Formula  Symmetry  Method  Remark  Result
Fe7Co4Ni3  P4mm  DFT (PBEsol)  -  volume of the conventional unit cell 153.6 Å³; number of formula units Z 1
ZnAl2HfO6  R3  MACE-MPA-0 (machine-learned potential)  -  volume of the conventional unit cell (hexagonal axes, Z = 3) 301.1 Å³
Ti5NbIr6  Immm  SevenNet-l3i5 (machine-learned potential)  -  volume of the conventional unit cell (Z = 2) 368.4 Å³; volume per atom 15.35 Å³
CuSi  Immm  r2SCAN meta-GGA  -  volume of the conventional unit cell 110.6 Å³; number of formula units Z 4; volume per atom 13.83 Å³
PtPd3  Cmmm  OFR2  -  volume of the conventional unit cell 117.7 Å³; number of atoms in the cell 8
Ta2NbC3  P-62m  DFT (PBEsol)  -  volume of the conventional unit cell (Z = 1) 71.30 Å³
NaHSO4·H2O  Cc  r2SCAN meta-GGA  -  volume of the conventional unit cell (Z = 4) 425.6 Å³; volume per atom 10.64 Å³
Ca2Ag3AuGe2S4Se4  P2  PET-MAD-S 1.6 (machine-learned potential)  doubtful: it relaxed to a cell whose proportions differ from the given one's by over 8%  volume of the conventional unit cell 384.1 Å³; number of atoms in the cell 16
Ag6S2F  C2/m  r2SCAN meta-GGA  -  volume of the conventional unit cell (18 atoms) 307.6 Å³
NaAg2  Fd-3m  DFT (PBE)  -  volume of the conventional unit cell (Z = 8) 515.5 Å³
Ba3SSe2  C2/c  r2SCAN meta-GGA  -  volume of the conventional unit cell (Z = 4) 852.3 Å³
Tc3C  R-3m  r2SCAN meta-GGA  -  volume of the conventional unit cell (hexagonal axes) 290.6 Å³; number of atoms in the cell 24; volume per atom 12.11 Å³
Li4CuAlSe4  Pmmn  r²SCAN+rVV10  -  volume of the conventional unit cell 398.8 Å³; number of formula units Z 2
pyrite-type magnesium difluoride  -  r2SCAN meta-GGA  -  volume of the conventional unit cell 120.2 Å³; number of atoms in the cell 12
K2GeH6  Fm-3m  DFT (PBEsol)  -  volume of the conventional unit cell 463.8 Å³; number of formula units Z 4; volume per atom 12.88 Å³
Nd5Co2O12  P1  r²SCAN+U  -  volume of the conventional unit cell 264.5 Å³; number of atoms in the cell 19
Ni3Sn2Sb2  C2/m  DFT (PBEsol)  -  volume of the conventional unit cell 248.7 Å³; number of atoms in the cell 14; volume per atom 17.77 Å³
Ir (iridium)  -  r2SCAN meta-GGA  -  volume of the conventional unit cell 56.85 Å³; number of atoms in the cell 4
AgAsF4  Pmn2_1  DFT (PBEsol)  -  volume of the conventional unit cell (Z = 2) 153.7 Å³
NbSiC2  P3m1  r2SCAN meta-GGA  -  volume of the conventional unit cell (16 atoms) 196.3 Å³
HfTa2C3  Immm  r2SCAN meta-GGA  -  volume of the conventional unit cell (Z = 2) 138.0 Å³
ThIn  Pnma  r2SCAN meta-GGA  -  volume of the conventional unit cell (Z = 4) 243.0 Å³
MgPb2ZnTe4  I-4  PET-OMat-S (machine-learned potential)  -  volume of the conventional unit cell 634.1 Å³; number of formula units Z 2
AgCuS  Cmcm  PET-OMAD-S+D3(BJ) (machine-learned potential)  -  volume of the conventional unit cell 193.5 Å³; number of atoms in the cell 12; volume per atom 16.13 Å³